Calculated properties

Q: What does r²SCAN+rVV10 give for Im-3m Cr(110) on R-3m RbTbSe2(10-14) (remark: this method failed a lab check: work of separation)?
A: The work per unit area to separate the interface into two free surfaces is 1.34 J/m².

Q: What does r²SCAN+rVV10 give for trigonal Sb2Te(0001)/tetragonal Bi2O2Te(101) (remark: this method failed a lab check: work of separation)?
A: The work per unit area to separate the interface into two free surfaces is 0.351 J/m².

Q: What does r²SCAN+rVV10 give for LaScO3(100) covered by Ti(0001) (remark: this method failed a lab check: a work of adhesion's change between two substrates)?
A: The reversible work per unit area to separate the interface into two free surfaces is 2.28 J/m², the adhesion work (no more than twice the surface energy of the metal) is 2.28 J/m² and the Young contact angle θY is 93.0 degrees.

Q: What does r²SCAN+rVV10 give for delafossite PtCoO2(11-20)/rhombohedral NaScO2(10-14), coincidence cell 4 (remark: this method failed a lab check: work of separation)?
A: The work per unit area to separate the interface into two free surfaces is 1.09 J/m².

Q: What does r²SCAN+rVV10 give for TiSi2(001) [Fddd]/hexagonal MnTe(0001) (remark: this method failed a lab check: work of separation)?
A: The work per unit area to separate the interface into two free surfaces is 1.07 J/m².

Q: What does r²SCAN+rVV10 give for fcc Cu(100)/rhombohedral MoB2(10-11)?
A: The work per unit area to separate the interface into two free surfaces is 4.08 J/m², the closest atomic contact across the interface is 2.00 angstrom and the work function of Cu minus that of MoB2 is -0.498 eV.

Q: What does r²SCAN+rVV10 give for orthorhombic FeAl6(111)/TaN(10-11) [P-62m]?
A: The work per unit area to separate the interface into two free surfaces is 2.48 J/m², the closest atomic contact across the interface is 1.83 angstrom and the work function of FeAl6 minus that of TaN is 0.254 eV.

Task: estimate the r²SCAN+rVV10 result for Cmmm Nb5B6(010) on Cmcm NbB(111), fit 3.
Answer: work per unit area to separate the interface into two free surfaces 4.29 J/m², closest atomic contact across the interface 2.23 angstrom and work function of Nb5B6 minus that of NbB -0.100 eV

Task: estimate the r²SCAN+rVV10 result for zinc-blende AlSb(110)/perovskite LaRhO3(100).
Answer: work per unit area to separate the interface into two free surfaces 2.08 J/m², closest atomic contact across the interface 1.75 angstrom and dipole potential step across the interface 0.24 eV

Q: What does r²SCAN+rVV10 give for tetragonal LuVO4(100)/hexagonal GaS(0001)?
A: The work per unit area to separate the interface into two free surfaces is 0.33 J/m², the closest atomic contact across the interface is 2.96 angstrom and the dipole potential step across the interface is 0.16 eV.

Q: What does r²SCAN+rVV10 give for cubic PdCu3(110)/rhombohedral LaAlO3(11-20) (remark: this method failed a lab check: work of separation)?
A: The work per unit area to separate the interface into two free surfaces is 1.62 J/m².

Task: estimate the r²SCAN+rVV10 result for P-6m2 WN(10-10) on I-4m2 KGa3(112) (remark: this method failed a lab check: work of separation).
Answer: work per unit area to separate the interface into two free surfaces 0.80 J/m²

Q: What does r²SCAN+rVV10 give for orthorhombic NiSi(001)/wolframite InNbO4(010) (remark: this method failed a lab check: work of separation)?
A: The work per unit area to separate the interface into two free surfaces is 2.27 J/m².

Task: estimate the r²SCAN+rVV10 result for Fm-3m CoSi2(110) on Pm-3m SrTiO3(100), fit 2 (remark: this method failed a lab check: work of separation).
Answer: work per unit area to separate the interface into two free surfaces 1.28 J/m²

Task: estimate the r²SCAN+rVV10 result for AlB2-type ThNi2(10-11)/orthorhombic CrB(010).
Answer: work per unit area to separate the interface into two free surfaces 4.03 J/m², closest atomic contact across the interface 2.12 angstrom and work function of ThNi2 minus that of CrB -0.82 eV

Task: estimate the r²SCAN+rVV10 result for trigonal SnS2(0001)/orthorhombic Y3TaO7(110).
Answer: work per unit area to separate the interface into two free surfaces 0.499 J/m², closest atomic contact across the interface 2.91 angstrom and dipole potential step across the interface -0.0417 eV